Calculated properties

When ordered Ta$_{1.5}$Nb$_{0.5}$O$_3$ [P$\bar{1}$] (temperature: 300, grain: 50) is calculated with Boltzmann equation in r2SCAN, the direction-averaged lattice contribution to the thermal conductivity at 300 K from Boltzmann transport theory at the r2SCAN level is 13.53 W m⁻¹ K⁻¹, the minimum over directions of the lattice thermal conductivity κ$_l$ at 300 K from r2SCAN Boltzmann transport is 12.71 W m⁻¹ K⁻¹, the ratio of maximum to minimum directional lattice thermal conductivity at 300 K from the Boltzmann transport equation with the r2SCAN functional is 1.11, the average phonon linewidth-to-frequency ratio at 300 K from the Boltzmann transport equation with r2SCAN is 0.78 %, the proportion of κ$_L$ due to wave-like phonon tunnelling at 300 K (Boltzmann equation, r2SCAN) is 1.17 % and the direction-averaged κ$_L$ (r2SCAN, 300 K, 50 nm grains) is 4.5 W m⁻¹ K⁻¹.